Task: estimate the r2SCAN+rVV10 result for C8H17N3O4S2 in P2_1, No. 4.
Answer: N 2p orbital occupancy per atom 3.4, VBM-referenced center of mass of the occupied N 2p partial DOS -4.22 eV, S 3p orbital occupancy per atom 1.5 and VBM-referenced center of mass of the occupied S 3p partial DOS -6.06 eV

Q: What does HSE06 give for a neutral missing O atom (site 4 of 4) in Zr2TiGeO8 in P1, No. 1 (36-atom supercell)?
A: The average outward breathing displacement of the defect's nearest neighbours is 0.014 Å and the largest host-atom relaxation distance is 0.102 Å.

Task: estimate the r2SCAN result for TiO2 in Pbcn, No. 60.
Answer: magnetic moment per atom 0.00 μ_B/atom

Task: estimate the B1WC result for SnGeSeS in Pc.
Answer: theoretical VBM–CBM gap 1.44 eV

Q: What does HSE06+BSE give for AgZnAsO4 in I-4, No. 82?
A: The E_B of the lowest-lying direct exciton is 0.613 eV, the E_opt (first bright exciton) is 2.707 eV and the n at 589 nm including e–h interaction is 1.946.

Task: estimate the r2SCAN+rVV10 result for MgSn2Se4 in C2.
Answer: hole mass along the b-axis 0.39 m₀, hole effective mass along the a axis 0.65 m₀ and m_h* (⊥ ab plane) 3.5 m₀

Task: estimate the r2SCAN+U+rVV10 result for TlCrBrCl2 in P4/mmm, No. 123.
Answer: real part of the dielectric function at 633 nm 2.3 and imaginary permittivity ε″ at 633 nm 0.21

Task: estimate the r2SCAN result for V3Cr2Ni in P4/mmm, No. 123.
Answer: B_0 149 GPa

Task: estimate the r2SCAN result for YScTeO6 in P-31c.
Answer: wavenumber of the most intense infrared band 418 cm⁻¹, infrared intensity I_IR of the strongest IR-active phonon 1624 km/mol, infrared intensity sum 7798 km/mol and highest polar longitudinal optical phonon frequency 745 cm⁻¹

Task: estimate the r2SCAN+rVV10 result for C6H20Br2N2O2 in P-1.
Answer: conduction-band effective mass at 3° from [10−1] 0.64 m₀, conduction-band effective mass at 13° to the b direction 0.83 m₀ and conduction-band effective mass at 17° from [1−11] 2.5 m₀

Task: estimate the r2SCAN+rVV10 result for ZrSe2 in P6_3mc, No. 186.
Answer: layer exfoliation energy 17.7 meV/Å^2, exfoliation energy 73 meV atom⁻¹, monolayer ionization energy 5.98 eV and electron affinity of an isolated layer 5.15 eV

Task: estimate the MS-PBEl result for FeCo5Zn2 in I4/mmm.
Answer: theoretical VBM–CBM gap 0.00 eV

Q: What does r2SCAN give for Hf3Pd2Zn3 in P-62m, No. 189?
A: The absolute value of the nuclear quadrupole coupling constant of palladium is 125 MHz, the highest-frequency Pd NQR line is 37.6 MHz, the zinc electric field gradient (V_zz) is -4.02 ×10²¹ V/m², the η_Q(Zn) is 0.74, the absolute value of the nuclear quadrupole coupling constant of zinc is 11.9 MHz and the highest-frequency Zn NQR line is 3.27 MHz.

Task: estimate the r2SCAN with spin–orbit coupling result for holes in HfTi2N4 in Cmcm, No. 63 (remark: The undoped crystal's own electrons and holes change the coefficient by 10 μV/K or more up to 10²¹ per cm³ at 300 K, up to 10²¹ at 600 K and up to 10²¹ at 900 K, and the second set's often at heavier doping and lower temperature too. Those values hang on the overlap, and on giving electrons and holes the same relaxation time. r2SCAN can close a real gap. HSE06 gives these bands no gap).
Answer: thermoelectric power (TEP) at room temperature with doping of 1e+18 per cubic centimetre 2 μV K⁻¹, thermoelectric power (TEP) at room temperature with doping of 1e+19 per cubic centimetre 2 μV K⁻¹, thermoelectric power (TEP) at room temperature with doping of 1e+20 per cubic centimetre 3 μV K⁻¹ and thermoelectric power (TEP) at room temperature with doping of 1e+21 per cubic centimetre 15 μV K⁻¹

Q: What does r2SCAN+D3(BJ) give for GaBP2 in Cm, No. 8?
A: The volume is 15.3 Å³ per atom.

Task: estimate the r2SCAN result for Sr2MgGe2O7 in P-42_1m, No. 113.
Answer: powder d_eff 0.13 pm/V, largest nonlinear optical coefficient d with fundamental and second harmonic polarised in the same direction 0.18 pm/V and nonlinear optical Miller delta δ_M 0.019 pm/V

Task: estimate the PBEsol result for CaSbAsO6 in P312, No. 149.
Answer: static k value 10.4

Task: estimate the r2SCAN result for a dilute Y solute on Mo's site in Mo2N in I41/amd (remark: with a chemical potential of 0.0 eV for the replaced atom).
Answer: heat of solution with respect to the pure elemental solute -1.04 eV

Task: estimate the vdW-DF-C09 result for Ag4MoTe4 in I-42m, No. 121.
Answer: electronic DOS in a window of about ±0.2 eV centered on the Fermi energy 0.349 states/eV per atom, spin polarization near E_F 98.43 % and maximum local spin moment 1.755 μB

Task: estimate the MACE-MPA-0 (machine-learned potential) result for Mn6Zn7 in R-3m (remark: not the ground state).
Answer: volume 14.0 Å³ per atom

Q: What does r2SCAN+rVV10 give for the (20-21) surface of Ti2SiC in P63/mmc?
A: The specific surface energy is 2.38 J/m2.

Q: What does PBEsol give for YbFe4Ge2(100) in P4_2/mnm, No. 136 (slab thickness = 3.5 Å)?
A: The mean nearest-neighbor separation is 2.292 Å, the height difference between the highest and lowest nuclei in the film is 3.149 Å and the minimum atomic pair distance r_min is 2.133 Å.

Task: estimate the HSE06 result for RbCeZnTe3 in Cmcm, No. 63.
Answer: theoretical VBM–CBM gap 2.28 eV

Task: estimate the HSE06 result for RbYIn2Cl6 in R3, No. 146.
Answer: theoretical maximum gap around the Fermi energy 4.312 eV and theoretical E_gap (HOMO-LUMO) 4.312 eV